Simulation summary

According to r²SCAN with spin–orbit coupling, orthorhombic HfNiSi (space group Pnma) (remark: The undoped crystal's own electrons and holes change the coefficient by 10 μV/K or more up to 10²⁰ per cm³ at 300 K, up to 10²¹ at 600 K and up to 10²¹ at 900 K, and the second set's often at heavier doping and lower temperature too. Those values, of which some even have their sign reversed, hang on the overlap, and on giving electrons and holes the same relaxation time. HSE06 gives these bands no gap) has an intrinsic Seebeck coefficient at 300 K with DOS scattering of 24 uV/K, an intrinsic Seebeck coefficient at 600 K with DOS scattering of 10 uV/K and an intrinsic Seebeck coefficient at 900 K with DOS scattering of -3 uV/K.